When glassy C48H27Si25 (2.115 g/cc) is calculated with r²SCAN+rVV10 (remark: a learned potential made the glass; this method failed its lab check; its conductivities tend to be low), the harmonic Allen-Feldman heat conductivity at 300 K is 0.792 W m-1 K-1 and the heat diffusivity at 300 K is 0.437 mm²/s.